Calculated properties

1. Fe₄O₉Ti₂ in Cc, #9: r2SCAN+U with the gap of HSE06, with independent particles thin-film extinction coefficient (k) at λ = 248 nm 1.06, film refractive index at 248 nm 2.52
2. Ga₂LiMgNiZn in P3m1, #156: r2SCAN, with independent particles thin-film extinction coefficient (k) at λ = 248 nm 2.60, film refractive index at 248 nm 0.88